KMgMoF$_{6}$ (potassium magnesium molybdenum fluoride) in Pmma was studied in r2SCAN meta-GGA, where its net moment equals 0.00 μB per atom. Mg$_{3}$CdSe$_{4}$ (magnesium cadmium selenide) in P-43m was studied in mBJ, where its mean electron mass equals 0.25 electron masses. Within Stillinger-Weber (force field), Zn2STe in R3m (-1.5% uniaxial strain along [0001]) is found to have an energy relative to the unstrained cell of 1.666 meV/atom and a uniaxial stress, positive in tension of -1.456 GPa. zinc-blende ZnSe in F-43m (+2% biaxial strain in the (111) plane, other dimensions held) was studied in DFT-LDA, where its calculated band gap equals 0.89 eV. Experiment gives unstrained ZnSe (cubic, F-43m) a band gap of 2.6 eV. Within optB88-vdW, YScInN$_{3}$ (yttrium scandium indium nitride) in P3m1 ((10-10) plane strained biaxially by +1.6%) is found to have a calculated smallest direct gap of 1.964 eV. B$_{2}$NAs in P-4m2 ((100) plane strained biaxially by +2%) was studied in revTPSS, where its volume equals 9.9 Å³ per atom. CsTl$_{4}$F$_{5}$ (cesium thallium fluoride) in I4/m was studied in DFT (PBE), where its volume equals 24.9 Å³ per atom. 2H-SnS2 in P-3m1 (-1% biaxial strain in the (0001) plane) was studied in PBE+D3, where its mean electron mass equals 0.42 electron masses.